K2Pt(NO2)4Cl2 in P21/c, No. 14
functional: r2SCAN
volume of the conventional unit cell: 572.6 Å³
number of atoms in the cell: 34

PtPdNi2Ge4 in Pm, No. 6
functional: PBEsol
volume of the conventional unit cell: 117.3 Å³
number of formula units Z: 1
volume per atom: 14.66 Å³